First-principles data

ordered Cs₀.₅Rb₁.₅GeCl₃Br (space group Amm2) was studied in GAM, where its cell volume (28 atoms) equals 990.6 Å³. Within SevenNet-0+D3(BJ) (machine-learned potential), CdCl₆KSb (space group P312) is found to have a cell volume (Z = 1) of 270.7 Å³. Within PET-OMat-S (machine-learned potential), Ni₃O₆Se (space group R3) is found to have a cell volume (hexagonal axes) of 301.6 Å³ and a number of formula units Z of 3. indium gallium antimonide (In₂GaSb₃) (space group Pm) was studied in PET-OMat-S (machine-learned potential), where its cell volume (12 atoms) equals 411.8 Å³. rhombohedral bismuth triselenide (space group R3̄m) was studied in MACE-MPA-0+D3(BJ) (machine-learned potential), where its cell volume (hexagonal axes, 15 atoms) equals 424.3 Å³. Within MACE-MPA-0 (machine-learned potential), scandium gallium oxide (ScGa₃O₆) (space group P3̄m1) is found to have a cell volume of 110.0 Å³, a number of formula units Z of 1 and a volume per atom of 11.00 Å³. hafnium(IV) selenide (space group I4̄2d) was studied in SCAN+rVV10, where its cell volume (12 atoms) equals 374.7 Å³. Within EAM (force field), Pt3Pd2 (space group P-3m1) is found to have a cell volume (5 atoms) of 74.28 Å³ and a volume per atom of 14.86 Å³.